{"formula": "SrRu2BGe2", "sg": "P4/mmm", "xc": "PBEsol+DMFT", "largest screened d-shell local moment in the paramagnetic phase [μ_B]": 0.069, "largest instantaneous d-shell magnetic moment [μ_B]": 1.438}